Q: What does r2SCAN meta-GGA give for KO₃PdPr (C2/m)?
A: The electronic contribution to the dielectric constant is 5.11, the ionic dielectric constant is 7.71, the refractive index n is 2.26, the optical anisotropy Δn is 0.521, the sub-bandgap reflectance is 0.149 and the electronic part of the polarisability (αel) is 13.1 Å³ per formula unit.

Q: What does r2SCAN+rVV10 with HSE06 band edges give for Fm-3m PbSe(100) on P42/mnm SnO2(100), fit 2?
A: The valence band lineup (film measured from the substrate) is 3.67 eV and the conduction band lineup (film measured from the substrate) is 1.13 eV.

Task: estimate the r2SCAN meta-GGA result for FeNbV (Imma) (at the lattice parameters of NbMnFe).
Answer: density of states within about 0.2 eV of the Fermi energy 1.110 states/eV per atom

Q: What does HSE06 + SOC give for the GaAs₀.₃₇₅P₀.₅Sb₀.₁₂₅/GaAs₁₋ₓPₓ (x = 0.5) heterojunction on AlP(001)?
A: The conduction band lineup (second layer measured from the first layer) is 0.079 eV, the valence band lineup (first layer measured from the second layer) is 0.236 eV, the calculated band gap Eg of the first layer is 1.558 eV and the calculated band gap Eg of the second layer is 1.873 eV.

Task: estimate the HSE06 hybrid DFT result for substitutional praseodymium on the zinc site (Pr_{Zn}) in ordered Mg₀.₅Zn₀.₅Se (Pmn2₁) (remark: 4f levels left out).
Answer: charge-state transition level (0/1+) referenced to the VBM 2.97 eV and charge-state transition level (0/1+) under the CBM 0.04 eV

Task: estimate the r2SCAN + SOC result for CoIrY (Imma).
Answer: Co orbital moment for magnetization along the b axis 0.086 Bohr magnetons

Q: What does r2SCAN meta-GGA give for As₃Sc₁₀Si₃ (P6̄2m)?
A: The average imaginary part of the interband relative permittivity (800–2500 nm) is 23.

Task: estimate the r2SCAN meta-GGA result for CoFe₂Mo (P4/mmm) (remark: doubtful).
Answer: volume per atom 12.1 Å^3/atom

Task: estimate the r2SCAN+rVV10 result for Br₆Ca₃CdCl₂ (C2/m).
Answer: m*_DOS (electrons) 0.54 m₀, effective density of states for electrons at T = 300 K 1e+19 per cm³, energy separation between the two lowest conduction bands 1.41 eV, mh 3.7 m₀, hole DOS mass mdh 5.0 m₀ and effective density of states in the valence band at 300 K 2.8e+20 per cm³

Q: What does MACE-MPA-0 (machine-learned potential) give for aluminum antimonide (P6₃/mmc) (-1% equibiaxial strain in (0001))?
A: The lowest Γ-point phonon frequency excluding acoustic modes (imaginary reported as negative) is 94.58 1/cm.

Task: estimate the r2SCAN meta-GGA result for Ti 2p in Cu₂PTi (I4₁/amd) (reference: titanium, in space group 194).
Answer: Fermi-referenced EB 454.25 eV, BE shift 0.45 eV, initial-state component of the XPS chemical shift 0.55 eV and BE shift due to core-hole screening -0.10 eV

Q: What does r2SCAN+rVV10 give for CsV2Sb2 (C2/m) (remark: the magnetic order is undecided)?
A: The maximum local magnetic moment is 1.70 Bohr magnetons, the Js is 0.10 T and the unsigned degree of spin polarisation at EF is 6 %.

Task: estimate the r2SCAN meta-GGA result for BaO₄Sm₂ (Pnma) (remark: 4f moments left out).
Answer: net spin moment 0.00 Bohr magnetons per atom

Q: What does r2SCAN meta-GGA give for GeO₄Ti (Cmmm)?
A: The highest phonon frequency ω_max is 844 1/cm, the mean vibrational frequency is 417 1/cm, the Debye temperature from the first moment of the phonon density of states is 801 K, the maximum phonon gap is 0 1/cm, the zero-point vibrational energy (ZPVE) is 77.6 meV per atom and the constant-volume specific heat capacity at 298 K is 0.577 kJ/(kg K).

Q: What does PBEsol+DMFT give for CdO₁₀V₄ (Amm2)?
A: The largest long-lived d-shell local moment in the paramagnetic state is 1.020 Bohr magnetons and the max. instantaneous d moment is 1.621 Bohr magnetons.

Q: What does r2SCAN + SOC give for Cs2NaLiTe2 (Ibam)?
A: The spin-splitting energy ΔE (VB) is 0.00 meV, the valence-band spin-splitting constant is 0.00 eV Å, the energy separation of the spin-split conduction bands is 0.00 meV and the SOC-induced spin-splitting parameter α (conduction band) is 0.00 eV Å.